Simulation summary

compound	symmetry	functional	remark	result
Nb3Se6Y	P63/mcm, #193	r2SCAN shifted to the HSE06 gap	-	theoretical absorption threshold measured from the band-gap energy 0.83 eV; threshold energy for direct absorption of 10 per micrometer 1.79 eV; optical absorption coefficient for vertical transitions at a wavelength of 589 nm 34 per μm; ideal solar cell efficiency for a 0.5 μm thick absorber with direct absorption only 11.1 %
ErN3Tb2	P-3m1, #164	r2SCAN shifted to the HSE06 gap	4f levels left out	theoretical absorption threshold measured from the band-gap energy 0.42 eV; threshold energy for direct absorption of 10 per micrometer 1.32 eV; optical absorption coefficient for vertical transitions at a wavelength of 589 nm 22 per μm; ideal solar cell efficiency for a 0.5 μm thick absorber with direct absorption only 18.7 %
Tl3CrBr6	P21/c	r2SCAN+U+rVV10 shifted to the HSE06 gap	-	theoretical absorption threshold measured from the band-gap energy 0.11 eV; threshold energy for direct absorption of 10 per micrometer 2.55 eV; optical absorption coefficient for vertical transitions at a wavelength of 589 nm 0.00 per μm; ideal solar cell efficiency for a 0.5 μm thick absorber with direct absorption only 16.0 %
C26H6F10N2	P-1, #2	r2SCAN+rVV10 shifted to the HSE06 gap	-	theoretical absorption threshold measured from the band-gap energy 0.05 eV; threshold energy for direct absorption of 10 per micrometer 3.58 eV; optical absorption coefficient for vertical transitions at a wavelength of 589 nm 0.00 per μm; ideal solar cell efficiency for a 0.5 μm thick absorber with direct absorption only 1.1 %
Mn3SBr7	P3	r2SCAN+U+rVV10 shifted to the HSE06 gap	-	theoretical absorption threshold measured from the band-gap energy 0.27 eV; threshold energy for direct absorption of 10 per micrometer 1.14 eV; optical absorption coefficient for vertical transitions at a wavelength of 589 nm 30 per μm; ideal solar cell efficiency for a 0.5 μm thick absorber with direct absorption only 21.5 %
AcAsCaH2	Cmcm, #63	r2SCAN shifted to the HSE06 gap	-	theoretical absorption threshold measured from the band-gap energy 0.56 eV; threshold energy for direct absorption of 10 per micrometer 2.26 eV; optical absorption coefficient for vertical transitions at a wavelength of 589 nm 5.7 per μm; ideal solar cell efficiency for a 0.5 μm thick absorber with direct absorption only 18.4 %
AgCeKTe3	P21/m, #11	r2SCAN+rVV10 shifted to the HSE06 gap	-	theoretical absorption threshold measured from the band-gap energy 0.07 eV; threshold energy for direct absorption of 10 per micrometer 1.55 eV; optical absorption coefficient for vertical transitions at a wavelength of 589 nm 34 per μm; ideal solar cell efficiency for a 0.5 μm thick absorber with direct absorption only 21.8 %
PbYCuTe3	Cmcm	r2SCAN shifted to the HSE06 gap + SOC	-	theoretical absorption threshold measured from the band-gap energy 0.65 eV; threshold energy for direct absorption of 10 per micrometer 1.72 eV; optical absorption coefficient for vertical transitions at a wavelength of 589 nm 30 per μm; ideal solar cell efficiency for a 0.5 μm thick absorber with direct absorption only 13.9 %
Bi2CrNa3Se6	C2/m, #12	r2SCAN+rVV10 shifted to the HSE06 gap	-	theoretical absorption threshold measured from the band-gap energy 0.24 eV; threshold energy for direct absorption of 10 per micrometer 2.67 eV; optical absorption coefficient for vertical transitions at a wavelength of 589 nm 2.4 per μm; ideal solar cell efficiency for a 0.5 μm thick absorber with direct absorption only 23.5 %
2H-elemental silicon	-	r2SCAN shifted to the HSE06 gap	-	theoretical absorption threshold measured from the band-gap energy 1.64 eV; threshold energy for direct absorption of 10 per micrometer 3.01 eV; optical absorption coefficient for vertical transitions at a wavelength of 589 nm 0.0098 per μm; ideal solar cell efficiency for a 0.5 μm thick absorber with direct absorption only 3.3 %
F6ReTl	R-3m, #166	r2SCAN shifted to the HSE06 gap	-	theoretical absorption threshold measured from the band-gap energy 0.16 eV; threshold energy for direct absorption of 10 per micrometer 1.97 eV
CsGeHgSe3	C2/m, #12	r2SCAN+rVV10 shifted to the HSE06 gap	-	theoretical absorption threshold measured from the band-gap energy 0.34 eV; threshold energy for direct absorption of 10 per micrometer 3.01 eV; optical absorption coefficient for vertical transitions at a wavelength of 589 nm 0.00 per μm; ideal solar cell efficiency for a 0.5 μm thick absorber with direct absorption only 11.2 %
CoF2S6	P-1, #2	r2SCAN+rVV10 shifted to the HSE06 gap	-	theoretical absorption threshold measured from the band-gap energy 0.82 eV; threshold energy for direct absorption of 10 per micrometer 3.90 eV; optical absorption coefficient for vertical transitions at a wavelength of 589 nm 0.00 per μm; ideal solar cell efficiency for a 0.5 μm thick absorber with direct absorption only 4.9 %
C16H13ClN2S	P-1	r2SCAN+rVV10 shifted to the HSE06 gap	-	theoretical absorption threshold measured from the band-gap energy 0.03 eV; threshold energy for direct absorption of 10 per micrometer 2.51 eV; optical absorption coefficient for vertical transitions at a wavelength of 589 nm 0.00 per μm; ideal solar cell efficiency for a 0.5 μm thick absorber with direct absorption only 12.0 %
C20H10N4O4	Cmce, #64	r2SCAN+rVV10 shifted to the HSE06 gap	-	theoretical absorption threshold measured from the band-gap energy 0.90 eV; threshold energy for direct absorption of 10 per micrometer 4.54 eV; optical absorption coefficient for vertical transitions at a wavelength of 589 nm 0.00 per μm; ideal solar cell efficiency for a 0.5 μm thick absorber with direct absorption only 2.8 %
S6Sb3Sc	P21/m, #11	r2SCAN+rVV10 shifted to the HSE06 gap	-	theoretical absorption threshold measured from the band-gap energy 0.49 eV; threshold energy for direct absorption of 10 per micrometer 2.53 eV; optical absorption coefficient for vertical transitions at a wavelength of 589 nm 2.6 per μm; ideal solar cell efficiency for a 0.5 μm thick absorber with direct absorption only 23.2 %
AcPuN2Br	P21/m	r2SCAN shifted to the HSE06 gap	-	theoretical absorption threshold measured from the band-gap energy 0.00 eV; threshold energy for direct absorption of 10 per micrometer 1.90 eV; ideal solar cell efficiency for a 0.5 μm thick absorber with direct absorption only 25.2 %
IK2NaO	P4/mmm, #123	r2SCAN+rVV10 shifted to the HSE06 gap	-	theoretical absorption threshold measured from the band-gap energy 0.05 eV; threshold energy for direct absorption of 10 per micrometer 4.69 eV; optical absorption coefficient for vertical transitions at a wavelength of 589 nm 0.00 per μm; ideal solar cell efficiency for a 0.5 μm thick absorber with direct absorption only 9.2 %
MnS4Sb2	C2/m, #12	r2SCAN+rVV10 shifted to the HSE06 gap	-	theoretical absorption threshold measured from the band-gap energy 0.64 eV; threshold energy for direct absorption of 10 per micrometer 2.78 eV; optical absorption coefficient for vertical transitions at a wavelength of 589 nm 0.39 per μm; ideal solar cell efficiency for a 0.5 μm thick absorber with direct absorption only 14.0 %
Tl2Cu3FeTe4	C222	r2SCAN+rVV10 shifted to the HSE06 gap	-	theoretical absorption threshold measured from the band-gap energy 0.31 eV; threshold energy for direct absorption of 10 per micrometer 1.20 eV; optical absorption coefficient for vertical transitions at a wavelength of 589 nm 40 per μm; ideal solar cell efficiency for a 0.5 μm thick absorber with direct absorption only 15.1 %
Cd4MnSe5	I-4, #82	r2SCAN+rVV10 shifted to the HSE06 gap	-	theoretical absorption threshold measured from the band-gap energy 0.02 eV; threshold energy for direct absorption of 10 per micrometer 3.06 eV; optical absorption coefficient for vertical transitions at a wavelength of 589 nm 4.3 per μm; ideal solar cell efficiency for a 0.5 μm thick absorber with direct absorption only 25.6 %
Ag2SbSe4Y	P2/m, #10	r2SCAN shifted to the HSE06 gap	-	theoretical absorption threshold measured from the band-gap energy 1.09 eV; threshold energy for direct absorption of 10 per micrometer 1.85 eV; optical absorption coefficient for vertical transitions at a wavelength of 589 nm 35 per μm; ideal solar cell efficiency for a 0.5 μm thick absorber with direct absorption only 4.2 %
Li14MgSi4	I-42d, #122	r2SCAN shifted to the HSE06 gap	-	theoretical absorption threshold measured from the band-gap energy 0.21 eV; threshold energy for direct absorption of 10 per micrometer 1.14 eV; optical absorption coefficient for vertical transitions at a wavelength of 589 nm 44 per μm; ideal solar cell efficiency for a 0.5 μm thick absorber with direct absorption only 8.0 %
Br6CaInPu	P-31c, #163	r2SCAN+rVV10 shifted to the HSE06 gap	-	theoretical absorption threshold measured from the band-gap energy 0.22 eV; threshold energy for direct absorption of 10 per micrometer 4.92 eV; optical absorption coefficient for vertical transitions at a wavelength of 589 nm 0.00 per μm; ideal solar cell efficiency for a 0.5 μm thick absorber with direct absorption only 5.0 %
Ag2HfS6Ti2	P-31m, #162	r2SCAN shifted to the HSE06 gap	-	theoretical absorption threshold measured from the band-gap energy 0.04 eV; threshold energy for direct absorption of 10 per micrometer 0.82 eV; optical absorption coefficient for vertical transitions at a wavelength of 589 nm 10 per μm; ideal solar cell efficiency for a 0.5 μm thick absorber with direct absorption only 23.6 %
Na2NpSbSe4	P2/m, #10	r2SCAN+rVV10 shifted to the HSE06 gap	-	theoretical absorption threshold measured from the band-gap energy 0.53 eV; optical absorption coefficient for vertical transitions at a wavelength of 589 nm 1.4 per μm; ideal solar cell efficiency for a 0.5 μm thick absorber with direct absorption only 19.0 %
Cs4PuS4	I-42m, #121	r2SCAN+rVV10 shifted to the HSE06 gap	-	theoretical absorption threshold measured from the band-gap energy 0.02 eV; threshold energy for direct absorption of 10 per micrometer 2.42 eV; optical absorption coefficient for vertical transitions at a wavelength of 589 nm 0.00 per μm; ideal solar cell efficiency for a 0.5 μm thick absorber with direct absorption only 13.9 %
Rb3Ba2NpS6	C2/m	r2SCAN+rVV10 shifted to the HSE06 gap	-	theoretical absorption threshold measured from the band-gap energy 0.53 eV; threshold energy for direct absorption of 10 per micrometer 2.76 eV; optical absorption coefficient for vertical transitions at a wavelength of 589 nm 0.11 per μm; ideal solar cell efficiency for a 0.5 μm thick absorber with direct absorption only 14.1 %
Bi4MnS7	C2/m, #12	r2SCAN+rVV10 shifted to the HSE06 gap	-	theoretical absorption threshold measured from the band-gap energy 0.58 eV; threshold energy for direct absorption of 10 per micrometer 2.52 eV; optical absorption coefficient for vertical transitions at a wavelength of 589 nm 1.0 per μm; ideal solar cell efficiency for a 0.5 μm thick absorber with direct absorption only 15.4 %
Br2S2V	C2/m, #12	r2SCAN+rVV10 shifted to the HSE06 gap	-	theoretical absorption threshold measured from the band-gap energy 0.10 eV; threshold energy for direct absorption of 10 per micrometer 3.20 eV; optical absorption coefficient for vertical transitions at a wavelength of 589 nm 0.00 per μm; ideal solar cell efficiency for a 0.5 μm thick absorber with direct absorption only 9.2 %
Mn3S12Sb4Sm2	P-1, #2	r2SCAN shifted to the HSE06 gap	4f levels left out	theoretical absorption threshold measured from the band-gap energy 0.37 eV; threshold energy for direct absorption of 10 per micrometer 2.55 eV; optical absorption coefficient for vertical transitions at a wavelength of 589 nm 1.3 per μm; ideal solar cell efficiency for a 0.5 μm thick absorber with direct absorption only 16.4 %
Ca4Se5Sn	C2/m, #12	r2SCAN+rVV10 shifted to the HSE06 gap	-	theoretical absorption threshold measured from the band-gap energy 0.46 eV; threshold energy for direct absorption of 10 per micrometer 3.54 eV; optical absorption coefficient for vertical transitions at a wavelength of 589 nm 0.00 per μm; ideal solar cell efficiency for a 0.5 μm thick absorber with direct absorption only 4.5 %